Simulation summary

With r2SCAN with HSE06 band edges, we obtain for a P-for-S substitution (PS) in BaPd2S4 [P2_1/m] (Wyckoff position 2e (0.03, 0.25, 0.79), at the chemical potential limit most favorable to the defect) a formation energy E_f of the defect with charge +1 for a Fermi level at the top of the valence band of 0.96 eV and a formation energy E_f of the defect with charge -1 for a Fermi level at the top of the valence band of 3.02 eV.
Calculations on antisite Sr on the Ca sublattice (SrCa) in double perovskite Sr2CaWO6 [P2_1/c] (at the chemical potential limit most favorable to the defect) with r2SCAN with HSE06 band edges (remark: further charges may be stable) yield a formation energy E_f of the defect with charge +2 for a Fermi level at the top of the valence band of -1.21 eV, a formation energy E_f of the defect with charge +1 for a Fermi level at the top of the valence band of -0.75 eV and a formation energy E_f of the defect with charge 0 for a Fermi level at the top of the valence band of 0.28 eV.
With r2SCAN with HSE06 band edges, we obtain for antisite Ge on the Zn sublattice (GeZn) in LiNbO3-type ZnGeO3 [R3c] (at the chemical potential limit most favorable to the defect) (remark: further charges may be stable) a formation energy E_f of the defect with charge +2 for a Fermi level at the top of the valence band of -5.21 eV.
Calculations on a F-for-O substitution (FO) in Ga2Si2O7 [P2_1/c] (Wyckoff position 4e (0.3, 0.51, 0.15), at the chemical potential limit most favorable to the defect) with r2SCAN with HSE06 band edges yield a formation energy E_f of the defect with charge +1 for a Fermi level at the top of the valence band of -2.93 eV, a formation energy E_f of the defect with charge 0 for a Fermi level at the top of the valence band of 1.50 eV and a formation energy E_f of the defect with charge -1 for a Fermi level at the top of the valence band of 6.81 eV.
With r2SCAN+rVV10 with HSE06 band edges, we obtain for a Te vacancy defect (VTe) in Sc2TeS2 [Immm] (at the chemical potential limit most favorable to the defect) (remark: further charges may be stable) a formation energy E_f of the defect with charge +2 for a Fermi level at the top of the valence band of 0.40 eV, a formation energy E_f of the defect with charge +1 for a Fermi level at the top of the valence band of 1.82 eV and a formation energy E_f of the defect with charge 0 for a Fermi level at the top of the valence band of 3.33 eV.
Calculations on the Al self-interstitial (Al_i) in chalcopyrite InAlAs2 [I-42d] (at the chemical potential limit most favorable to the defect) with r2SCAN+rVV10 with HSE06 band edges yield a formation energy E_f of the defect with charge +3 for a Fermi level at the top of the valence band of 0.74 eV, a formation energy E_f of the defect with charge +2 for a Fermi level at the top of the valence band of 1.44 eV, a formation energy E_f of the defect with charge +1 for a Fermi level at the top of the valence band of 2.40 eV, a formation energy E_f of the defect with charge 0 for a Fermi level at the top of the valence band of 3.94 eV and a formation energy E_f of the defect with charge -2 for a Fermi level at the top of the valence band of 7.82 eV.
Calculations on Cr on Sr's site in Ba2SrO3 [Immm] (in the growth that favours it most) with r2SCAN with HSE06 band edges yield a formation energy E_f of the defect with charge +4 for a Fermi level at the top of the valence band of -4.74 eV, a formation energy E_f of the defect with charge +3 for a Fermi level at the top of the valence band of -4.48 eV, a formation energy E_f of the defect with charge +2 for a Fermi level at the top of the valence band of -3.17 eV, a formation energy E_f of the defect with charge +1 for a Fermi level at the top of the valence band of -0.81 eV, a formation energy E_f of the defect with charge 0 for a Fermi level at the top of the valence band of 2.06 eV and a formation energy E_f of the defect with charge -1 for a Fermi level at the top of the valence band of 5.32 eV.
Calculations on an O-for-P substitution (OP) in Ga4As3P [P-43m] (at the chemical potential limit most favorable to the defect) with r2SCAN with HSE06 band edges yield a formation energy E_f of the defect with charge +1 for a Fermi level at the top of the valence band of 1.49 eV, a formation energy E_f of the defect with charge 0 for a Fermi level at the top of the valence band of 2.71 eV, a formation energy E_f of the defect with charge -1 for a Fermi level at the top of the valence band of 3.52 eV and a formation energy E_f of the defect with charge -2 for a Fermi level at the top of the valence band of 5.63 eV.
With r2SCAN with HSE06 band edges, we obtain for interstitial Bi in Bi2MgO4 [C2/m] (in the growth that favours it most) a formation energy E_f of the defect with charge +3 for a Fermi level at the top of the valence band of -3.13 eV, a formation energy E_f of the defect with charge +1 for a Fermi level at the top of the valence band of 2.24 eV, a formation energy E_f of the defect with charge 0 for a Fermi level at the top of the valence band of 4.62 eV, a formation energy E_f of the defect with charge -1 for a Fermi level at the top of the valence band of 6.90 eV and a formation energy E_f of the defect with charge -2 for a Fermi level at the top of the valence band of 10.57 eV.
Calculations on a H interstitial defect (H_i) in Ca4Ta2O9 [P2_1/c] (at the chemical potential limit most favorable to the defect) with r2SCAN with HSE06 band edges yield a formation energy E_f of the defect with charge +1 for a Fermi level at the top of the valence band of -2.06 eV and a formation energy E_f of the defect with charge -1 for a Fermi level at the top of the valence band of 6.42 eV.
Calculations on a Pb-for-Bi substitution (PbBi) in Sr2Bi2O2Se3 [C2/m] (at the chemical potential limit most favorable to the defect) with r2SCAN with HSE06 band edges yield a formation energy E_f of the defect with charge 0 for a Fermi level at the top of the valence band of 0.64 eV and a formation energy E_f of the defect with charge -1 for a Fermi level at the top of the valence band of 0.65 eV.
Calculations on a S-for-Cl substitution (SCl) in Hg2P3Cl [C2/c] (at the chemical potential limit most favorable to the defect) with r2SCAN with HSE06 band edges yield a formation energy E_f of the defect with charge +1 for a Fermi level at the top of the valence band of 0.20 eV and a formation energy E_f of the defect with charge -1 for a Fermi level at the top of the valence band of 1.57 eV.
With r2SCAN with HSE06 band edges, we obtain for antisite Ti on the Pb sublattice (TiPb) in pre-perovskite PbTiO3 [I4/m] (at the chemical potential limit most favorable to the defect) (remark: further charges may be stable) a formation energy E_f of the defect with charge +2 for a Fermi level at the top of the valence band of -3.00 eV.
Calculations on a Tb-for-Te substitution (TbTe) in Te2SO7 [Pmn2_1] (at the chemical potential limit most favorable to the defect) with r2SCAN+rVV10 with HSE06 band edges yield a formation energy E_f of the defect with charge -1 for a Fermi level at the top of the valence band of 3.05 eV.
With r2SCAN with HSE06 band edges, we obtain for a Se vacancy defect (VSe) in Cu2BeSnSe4 [I-4] (at the chemical potential limit most favorable to the defect) (remark: further charges may be stable) a formation energy E_f of the defect with charge 0 for a Fermi level at the top of the valence band of 1.28 eV.
With r2SCAN with HSE06 band edges, we obtain for Ge on Si's site in beta-Si3N4 [P63/m] (in the growth that favours it most) a formation energy E_f of the defect with charge 0 for a Fermi level at the top of the valence band of 1.20 eV, a formation energy E_f of the defect with charge -1 for a Fermi level at the top of the valence band of 6.75 eV and a formation energy E_f of the defect with charge -2 for a Fermi level at the top of the valence band of 10.54 eV.
Calculations on a Sn vacancy defect (VSn) in Ga4SnSb2Se [I-42m] (at the chemical potential limit most favorable to the defect) with r2SCAN+rVV10 with HSE06 band edges yield a formation energy E_f of the defect with charge +2 for a Fermi level at the top of the valence band of 2.70 eV, a formation energy E_f of the defect with charge 0 for a Fermi level at the top of the valence band of 2.21 eV, a formation energy E_f of the defect with charge -1 for a Fermi level at the top of the valence band of 2.21 eV, a formation energy E_f of the defect with charge -2 for a Fermi level at the top of the valence band of 2.53 eV, a formation energy E_f of the defect with charge -3 for a Fermi level at the top of the valence band of 3.63 eV and a formation energy E_f of the defect with charge -4 for a Fermi level at the top of the valence band of 4.65 eV.
With r2SCAN with HSE06 band edges, we obtain for F on O's site in Hf3ZrO8 [P1] (site 1a at 0.34 0.64 0.6, in the growth that favours it most) a formation energy E_f of the defect with charge +1 for a Fermi level at the top of the valence band of -4.28 eV, a formation energy E_f of the defect with charge 0 for a Fermi level at the top of the valence band of 0.79 eV and a formation energy E_f of the defect with charge -1 for a Fermi level at the top of the valence band of 6.30 eV.
With r2SCAN with HSE06 band edges, we obtain for a Cu-for-Mg substitution (CuMg) in MgSeO3 [Pnma] (at the chemical potential limit most favorable to the defect) a formation energy E_f of the defect with charge -1 for a Fermi level at the top of the valence band of 3.30 eV and a formation energy E_f of the defect with charge -3 for a Fermi level at the top of the valence band of 15.24 eV.
With r2SCAN with HSE06 band edges, we obtain for a Li-for-Sr substitution (LiSr) in BaSrCu2Se2F2 [P4mm] (at the chemical potential limit most favorable to the defect) a formation energy E_f of the defect with charge 0 for a Fermi level at the top of the valence band of 1.11 eV and a formation energy E_f of the defect with charge -1 for a Fermi level at the top of the valence band of 1.21 eV.
With r2SCAN with HSE06 band edges, we obtain for a Bi vacancy defect (VBi) in Ti2Ir2BiAs [Pm] (under growth conditions most conducive to the defect, on the 1a site at (0.49, 0, 0.01)) a formation energy E_f of the defect with charge -3 for a Fermi level at the top of the valence band of 6.12 eV.
With r2SCAN with HSE06 band edges, we obtain for a La-for-Th substitution (LaTh) in Rb2ThF6 [P-62m] (at the chemical potential limit most favorable to the defect) a formation energy E_f of the defect with charge 0 for a Fermi level at the top of the valence band of 1.39 eV and a formation energy E_f of the defect with charge -1 for a Fermi level at the top of the valence band of 2.82 eV.
Calculations on an In vacancy defect (VIn) in Cu2InAlS4 [I-42m] (at the chemical potential limit most favorable to the defect) with r2SCAN with HSE06 band edges (remark: further charges may be stable) yield a formation energy E_f of the defect with charge +1 for a Fermi level at the top of the valence band of 3.01 eV, a formation energy E_f of the defect with charge 0 for a Fermi level at the top of the valence band of 3.07 eV, a formation energy E_f of the defect with charge -1 for a Fermi level at the top of the valence band of 3.37 eV and a formation energy E_f of the defect with charge -3 for a Fermi level at the top of the valence band of 5.12 eV.
With r2SCAN+rVV10 with HSE06 band edges, we obtain for In on Sn's site in SnO [Pmn21] (in the growth that favours it most) (remark: further charges may be stable) a formation energy E_f of the defect with charge 0 for a Fermi level at the top of the valence band of 1.03 eV and a formation energy E_f of the defect with charge -1 for a Fermi level at the top of the valence band of 1.95 eV.
With r2SCAN with HSE06 band edges, we obtain for W vacancy in Mg3WN4 [Pmn21] (in the growth that favours it most) (remark: further charges may be stable) a formation energy E_f of the defect with charge +4 for a Fermi level at the top of the valence band of 2.83 eV, a formation energy E_f of the defect with charge +3 for a Fermi level at the top of the valence band of 2.67 eV, a formation energy E_f of the defect with charge +2 for a Fermi level at the top of the valence band of 2.70 eV, a formation energy E_f of the defect with charge +1 for a Fermi level at the top of the valence band of 4.67 eV, a formation energy E_f of the defect with charge 0 for a Fermi level at the top of the valence band of 7.40 eV and a formation energy E_f of the defect with charge -1 for a Fermi level at the top of the valence band of 10.75 eV.
Calculations on Sn on Sb's site in kermesite (Sb2OS2) [P-1] (site 2i at 0.33 0.85 0.59, in the growth that favours it most) with r2SCAN+rVV10 with HSE06 band edges (remark: further charges may be stable) yield a formation energy E_f of the defect with charge +1 for a Fermi level at the top of the valence band of 0.45 eV and a formation energy E_f of the defect with charge -1 for a Fermi level at the top of the valence band of 1.97 eV.
With r2SCAN+rVV10 with HSE06 band edges, we obtain for an O-for-As substitution (OAs) in BaGe2As2 [P4_2mc] (at the chemical potential limit most favorable to the defect) a formation energy E_f of the defect with charge +1 for a Fermi level at the top of the valence band of 1.54 eV, a formation energy E_f of the defect with charge 0 for a Fermi level at the top of the valence band of 2.21 eV and a formation energy E_f of the defect with charge -1 for a Fermi level at the top of the valence band of 2.40 eV.
Calculations on Se on Sb's site in cubic K3Sb [Fm-3m] (in the growth that favours it most) with r2SCAN+rVV10 with HSE06 band edges yield a formation energy E_f of the defect with charge +1 for a Fermi level at the top of the valence band of -0.52 eV and a formation energy E_f of the defect with charge 0 for a Fermi level at the top of the valence band of 0.94 eV.
With r2SCAN with HSE06 band edges, we obtain for the Cu self-interstitial (Cu_i) in wittichenite (BiCu3S3) (at the chemical potential limit most favorable to the defect) a formation energy E_f of the defect with charge +1 for a Fermi level at the top of the valence band of -0.08 eV, a formation energy E_f of the defect with charge 0 for a Fermi level at the top of the valence band of 1.14 eV and a formation energy E_f of the defect with charge -1 for a Fermi level at the top of the valence band of 2.55 eV.
With r2SCAN with HSE06 band edges, we obtain for a Mo vacancy defect (VMo) in BaMo4O8(PO4)2 [I-42m] (at the chemical potential limit most favorable to the defect) a formation energy E_f of the defect with charge 0 for a Fermi level at the top of the valence band of 4.71 eV, a formation energy E_f of the defect with charge -1 for a Fermi level at the top of the valence band of 6.15 eV and a formation energy E_f of the defect with charge -2 for a Fermi level at the top of the valence band of 7.80 eV.
Calculations on a C-for-O substitution (CO) in Sr2PO3N [Pnma] (position 8d, fractional coordinates 0.23, 0.53, 0.33, growth limit with the lowest E_form for this defect) with r2SCAN with HSE06 band edges yield a formation energy E_f of the defect with charge +2 for a Fermi level at the top of the valence band of 1.02 eV, a formation energy E_f of the defect with charge +1 for a Fermi level at the top of the valence band of 1.98 eV, a formation energy E_f of the defect with charge 0 for a Fermi level at the top of the valence band of 3.94 eV, a formation energy E_f of the defect with charge -1 for a Fermi level at the top of the valence band of 6.00 eV and a formation energy E_f of the defect with charge -2 for a Fermi level at the top of the valence band of 9.14 eV.
Calculations on a Mg-for-Ga substitution (MgGa) in InGa3As4 [P-43m] (at the chemical potential limit most favorable to the defect) with r2SCAN+rVV10 with HSE06 band edges yield a formation energy E_f of the defect with charge 0 for a Fermi level at the top of the valence band of 0.83 eV and a formation energy E_f of the defect with charge -1 for a Fermi level at the top of the valence band of 0.86 eV.